Simulation summary

At the PBEsol+DMFT level, As$_{4}$CoNiV$_{2}$ (#164) shows an electronic specific-heat coefficient γ of 15.192 mJ/(mol K²). At the r2SCAN meta-GGA level, AsAuSc$_{4}$Te$_{2}$ (#10) shows a hull distance of 96 meV/atom, a cohesion energy of 4.60 eV/atom, a total DOS at the Fermi energy of 0.65 per eV per atom, a bare electronic specific heat coefficient γ of 12.24 mJ/(mol K²), a density of 6.27 g/cm^3 and a formation enthalpy with spin-orbit coupling of -1.243 eV/atom. At the r2SCAN meta-GGA level, FeLaSi$_{2}$ (#63) shows a S$_{vib}$(50 K) of 8.0 J/(mol K), a S$_{vib}$(100 K) of 32.4 J/(mol K), a S$_{vib}$(200 K) of 79.2 J/(mol K), a S$_{vib}$(298 K) of 113.6 J/(mol K), a S$_{vib}$(600 K) of 179.6 J/(mol K) and a S$_{vib}$(1000 K) of 229.6 J/(mol K). According to r2SCAN meta-GGA, Fe$_{17}$Mn$_{12}$ (#217) has a hull distance of 180 meV/atom, a cohesion energy of 3.89 eV/atom, a total DOS at the Fermi energy of 0.75 per eV per atom, a bare electronic specific heat coefficient γ of 51.6 mJ/(mol K²) and a density of 7.44 g/cm^3.